Task: estimate the Boltzmann equation in PET-MAD, on a structure that the potential relaxed and DFT didn't result for GeIr2Te3 (P21) (temperature: 300).
Answer: phonon ⟨Γ/ω⟩ at 300 K (MLIP, BTE) 0.27 %, off-diagonal fraction κOD/κL at 300 K (phonon Boltzmann transport, MLFF) 0.45 %, 4ph share of the total scattering rate of heat-carrying phonons at 300 K (phonon BTE with an ML potential) 2.4 % and cutoff MFP giving half of the total lattice thermal conductivity at 300 K by the BTE with a machine-learned force field 90.1 nm